| compound | space group | case | method | remark | result |
|---|---|---|---|---|---|
| GaSe2 | P1 | Ga vacancy, site 1a at 0 0 0, in the growth that favours it most | r2SCAN+rVV10 with HSE06 band edges | further charges may be stable | defect formation energy of the +1 charge state for EF at the valence band edge 1.44 eV; defect formation energy of the 0 charge state for EF at the valence band edge 0.89 eV; defect formation energy of the -1 charge state for EF at the valence band edge 1.36 eV; defect formation energy of the -2 charge state for EF at the valence band edge 1.91 eV; defect formation energy of the -3 charge state for EF at the valence band edge 3.03 eV |
| KBi₂CuS₄ | Cmc2₁, no. 36 | Pb(Bi) center, Wyckoff site 4a, (x, y, z) = (0, 0.35, 0.21), atomic chemical potentials minimizing the defect formation energy | r2SCAN with HSE06 band edges | further charges may be stable | defect formation energy of the +1 charge state for EF at the valence band edge 1.59 eV; defect formation energy of the 0 charge state for EF at the valence band edge 0.79 eV; defect formation energy of the -1 charge state for EF at the valence band edge 1.03 eV |
| Ti₃SiC₂ in contact with InAs (001) | - | - | r2SCAN | - | specific interface energy γi -0.77 J m⁻² |
| TaW7 | P4/mmm | - | LDA | doubtful: it includes the strain energy of another functional's geometry | ΔEf -0.04 eV atom⁻¹ |
| NdVO₃ | P1̄, no. 2 | - | r2SCAN+U and HSE06 | - | wavenumber ν̃ of the most intense IR line 405 cm⁻¹; infrared intensity IIR of the strongest IR-active phonon 682 km/mol; ΣI_IR 5118 km/mol; wavenumber of the highest-lying longitudinal polar phonon 706 cm⁻¹ |
| C₁₃H₁₀N₂O₄ | Pc, no. 7 | - | r2SCAN+rVV10 | - | shortest H–N bond length 1.02 angstrom; shortest H–O bond length 1.02 angstrom; shortest C–H bond length 1.08 angstrom; shortest O–N bond length 1.23 angstrom; shortest C–O bond length 1.25 angstrom; nearest-neighbour C–C distance 1.37 angstrom |
| KNF₆ | R3̄m, no. 166 | - | r2SCAN | has imaginary modes | most negative phonon frequency -46 cm⁻¹; phonon cutoff frequency 814 cm⁻¹; maximum ωLO(Γ) 809 cm⁻¹ |
| Ca₂MgF₆ | P4₂/mnm, no. 136 | - | r2SCAN | - | effective mass of electrons in the (001) plane 0.60 m_0; me* along c 0.61 m_0 |
| IrPd₂Ga₂ | Cmmm, no. 65 | - | r2SCAN | - | Ga 4p PDOS per atom integrated over occupied states 2.1; normalized first moment of the occupied Ga 4p projected density of states about EF -4.81 eV |
| V₂FePt₆ | P6̄2m, no. 189 | - | r2SCAN | - | shortest Fe–Pt bond length 2.61 angstrom; shortest V–Pt bond length 2.61 angstrom |
| FePt₂Zn(102) surface | P4/mmm, no. 123 | top layer FePt₂Zn, then FePt₂Zn | r2SCAN | - | work function 5.00 eV |
| Nb₄AlC₃ | P6₃/mmc, no. 194 | - | rev-vdW-DF2 | - | ΔEf -0.64 eV atom⁻¹ |
| RaAl₄S₇ | Pmn2₁, no. 31 | calculated at 600 K | r2SCAN | - | lattice contribution to the thermal conductivity parallel to a 0.66 W/m·K; lattice thermal conductivity along the b axis 0.87 W/m·K; lattice thermal conductivity along the c axis 1.1 W/m·K |
| LaCuC | C2/m, no. 12 | - | r2SCAN | - | Fermi-level density of states 0.56 per eV per atom |
| Y₂Pd₅PtSi | Cm, no. 8 | - | PET-MAD-S 1.6 (machine-learned potential) | - | ΔEf -0.98 eV atom⁻¹ |
| La5AgPb3 | P63/mcm | - | r2SCAN | - | logarithmic derivative of the magnetic moment with respect to volume 0.13; K 49.2 GPa |
| Yb₃Ag₂HgGe₃ | Cm, no. 8 | - | HSE06 | doubtful: it includes the strain energy of another functional's geometry | energy relative to the Amm2 ordering 2.637 meV per atom |
| ScHf₂B₆ | P6/mmm, no. 191 | - | r2SCAN | - | C11 595 GPa; C12 53.0 GPa; C13 99.4 GPa; C33 447 GPa; C44 249 GPa |
| Cu₃Au₄Al₂ | C2/m, no. 12 | - | r2SCAN | - | mean interband ε″ (800–2500 nm) 15 |
| Na₃Ba₂N | P3̄m1, no. 164 | - | r2SCAN | - | bulk elastic modulus 12 GPa |
| Sc₈CN₃ | R3̄m, no. 166 | - | r2SCAN | - | average Bader volume per Sc atom 13.3 Å3; average Bader volume per C atom 18.2 Å3; average Bader volume per N atom 15.3 Å3 |
| MgFeCrO₄ | P4₁22, no. 91 | - | r2SCAN+U | - | Pugh's ductility index (B/G) 2.41; longitudinal speed of sound 7.98 km s⁻¹; transverse sound velocity 4.13 km s⁻¹; mean sound velocity vm 4.62 km s⁻¹; Debye temp. 626 K; glass limit of κ_lat 1.9 W/m·K |
| hafnium oxysulfide | P4/nmm, no. 129 | - | r2SCAN | - | volume per atom 13.5 Å^3/atom |
| LuZnSn | P63mc | - | r2SCAN | - | volume per atom 21.2 Å^3/atom |
| Nb₂Mo₅W₅ | P2/c, no. 13 | (001) plane strained biaxially by +1% | HISS | - | calculated electronic band gap 0.00 eV |
| Ba₂TbSbO₆ | Fm3̄m, no. 225 | n-type carriers | r2SCAN + spin-orbit coupling | - | Seebeck coefficient (1e+18 cm⁻³ doping, 300 K) -376 μV/K; Seebeck coefficient (1e+19 cm⁻³ doping, 300 K) -189 μV/K; Seebeck coefficient (1e+20 cm⁻³ doping, 300 K) -68 μV/K; Seebeck coefficient (1e+21 cm⁻³ doping, 300 K) -37 μV/K |
| Zn₅Se₄Te | I4̄m2, no. 119 | - | r2SCAN+D4 | - | volume per atom 23.6 Å^3/atom |
| CaMg2In4 | I4/mmm | - | r2SCAN | - | hyperbolic spectral bandwidth Δ(ħω) 0.00 eV; mean interband ε″ (800–2500 nm) 45 |
| Co3Ga2Sb | P4/nmm | (001) surface, slab: large | RPBE | - | chlorine adsorption energy calculated with the RPBE functional -0.10 eV |
| KLiBaZnF₆ | F4̄3m, no. 216 | - | r2SCAN | - | volume per atom 13.0 Å^3/atom |
| Ra₂CdMoO₆ | Fm3̄m, no. 225 | - | r2SCAN | - | conduction-band effective mass 1.90 m_0 |
| Ba₄BiO₆ | R3̄c, no. 167 | - | r2SCAN | - | electric field gradient Vzz at Bi -4.32 ×10²¹ V/m²; (Vxx − Vyy)/Vzz at the Bi site 0.00; magnitude of the Bi quadrupole coupling constant 44.1 MHz; maximum bismuth nuclear quadrupole resonance (NQR) frequency 7.34 MHz; electric field gradient Vzz at O 6.64 ×10²¹ V/m²; (Vxx − Vyy)/Vzz at the O site 0.28 |